Calculated properties

formula; space group; theory; cell volume per atom [Å3/atom]
trigonal HgCdSe2; P3221, no. 154; r²SCAN; 26.5